{"formula": "Mn2VO6", "sg": "P42/mnm", "xc": "Meep, on r2SCAN+U with the gap of HSE06", "extinction ratio of the wire grid at 365 nm [dB]": 10.9, "pass-axis transmittance of the wire grid at 365 nm [%]": 80}
{"formula": "Lu5In5Te8Se2", "sg": "R3m", "xc": "Meep, on r2SCAN with the gap of HSE06", "extinction ratio of the wire grid at 365 nm [dB]": 50.9, "pass-axis transmittance of the wire grid at 365 nm [%]": 56}
{"formula": "Cu2HgSnTe2S2", "sg": "C2", "xc": "Meep, on r2SCAN+rVV10", "extinction ratio of the wire grid at 365 nm [dB]": 23.0, "pass-axis transmittance of the wire grid at 365 nm [%]": 68}